Simulation summary

According to PBE, delta-Pd2Al3 (P-3m1) has a volume of the unit cell of 82.19 Å³ and a number of formula units Z of 1. At the BEEF-vdW level, the tin lead silicide Sn4PbSi3 (R3m) shows a conventional cell volume (hexagonal axes, Z = 3) of 755.1 Å³. At the vdW-DF-cx level, InGa3Se3S (P3m1) shows a unit cell volume of 200.6 Å³ and a number of atoms in the cell of 8. According to r2SCAN, As3 Bi2 K3 O12 (C2/c) has a cell volume (80 atoms) of 1234 Å³. According to PBEsol, WRh2Al (P4/mmm) has a volume of the conventional unit cell (4 atoms) of 55.41 Å³. At the rVV10 level, the lead titanium chloride PbTiCl6 (Pmma) shows a cell volume of 426.7 Å³, a number of atoms in the cell of 16 and a volume per atom of 26.67 Å³. According to r²SCAN+rVV10, the silver iodide Ag3I5 (C2) has a conventional cell volume (Z = 2) of 564.8 Å³. According to PET-OMat-S (machine-learned potential), zinc-blende GaP has a conventional cell volume of 166.9 Å³ and a number of formula units Z of 4. According to r²SCAN+SOC, Ge5C (P-6m2) has a conventional cell volume (12 atoms) of 229.5 Å³. At the r²SCAN+rVV10 level, BiN (P4/nmm) shows a unit cell volume of 77.68 Å³, a number of atoms in the cell of 4 and a volume per atom of 19.42 Å³. According to r²SCAN+D3(BJ), Ga1 In3 S1 Se3 (Pmc2_1) has a unit cell volume (16 atoms) of 441.4 Å³. At the SevenNet-l3i5 (machine-learned potential) level, Cd2OS (I-42d) shows a volume of the unit cell (Z = 4) of 337.0 Å³ and a volume per atom of 21.06 Å³. At the PBEsol+D3 level, cubic antiperovskite Ca3GeO (Pm-3m) shows a unit-cell volume (Z = 1) of 100.3 Å³ and a volume per atom of 20.06 Å³. At the OFR2 level, Ca2MgF6 (I4/mmm) shows a conventional cell volume of 216.4 Å³ and a number of atoms in the cell of 18. According to r²SCAN+rVV10, the lithium beryllium bromide LiBeBr3 (C2/c) has a volume of the unit cell (Z = 8) of 904.8 Å³. At the r2SCAN level, the La-Co-In compound LaCoIn6 (P4/mmm) shows a cell volume V of 193.6 Å³ and a number of formula units Z of 1.